Simulation summary

trigonal Am1 Np2 O6 (P-3m1) by r²SCAN+U → E_above_hull 6 meV/atom, DOS at the Fermi level 0.26 per eV per atom, bare electronic specific heat coefficient γ 5.49 mJ/(mol K²), density 11.32 g/cm^3, DOS(EF) (with SOC) 0.31 per eV per atom